Computed values

| Compound | Symmetry | Case | Method | HSE06 hole DOS effective mass without spin-orbit coupling [m0] |
|---|---|---|---|---|
| Ca$_2$VN$_3$ | C2/c | carriers: holes | HSE06 without spin-orbit coupling, at 300 K | 2.39 |